Calculated properties

Formula; Space group; Functional; Net moment [μB/formula unit]
Ca3Al2Te2O12; P1; r2SCAN meta-GGA; 0.00